First-principles data

compound, symmetry, functional, result
CsCuFe2Se4, "P2, monoclinic", DFT (r2SCAN), cell volume V (8 atoms) 238.2 Å³; volume per atom 29.77 Å³
Au3InSb2, I4/mmm, r2SCAN+D3(BJ), cell volume V (Z = 2) 272.1 Å³